First-principles data

1. Dy2RuB6 (space group Pbam): DFT-r2SCAN unscreened Drude plasma frequency ħω_p 1.69 eV, minimum principal-axis bare plasma energy ħω_p,min 1.28 eV, ħω of the lowest plasmon 19.83 eV, solar absorptance at zero transmittance 54 %, luminous transmittance T_lum for a 10 nm thin film 23 %, hyperbolic window width 0.00 eV
2. Cr₂BaP₂ (space group I4/mmm, tetragonal): DFT-r2SCAN unscreened Drude plasma frequency ħω_p 3.11 eV, minimum principal-axis bare plasma energy ħω_p,min 1.64 eV, solar absorptance at zero transmittance 60 %, luminous transmittance T_lum for a 10 nm thin film 45 %, absorptive part ε_2 of the interband dielectric function averaged from 800 to 2500 nm 16
3. ordered Ba₀.₅Sr₀.₅Sn₀.₅Ge₀.₅ (space group Amm2, orthorhombic): DFT-r2SCAN unscreened Drude plasma frequency ħω_p 2.26 eV, minimum principal-axis bare plasma energy ħω_p,min 1.44 eV, ħω of the lowest plasmon 10.88 eV, solar absorptance at zero transmittance 61 %, luminous transmittance T_lum for a 10 nm thin film 30 %, hyperbolic window width 0.00 eV
4. Al₃Ni₅Ge₂ (space group Cmcm, orthorhombic): DFT-r2SCAN unscreened Drude plasma frequency ħω_p 4.58 eV, minimum principal-axis bare plasma energy ħω_p,min 2.95 eV, ħω of the lowest plasmon 18.30 eV, quasi-static Q_LSPR (−ε_1/ε_2) at 633 nm 0.02, solar absorptance at zero transmittance 43 %, luminous transmittance T_lum for a 10 nm thin film 34 %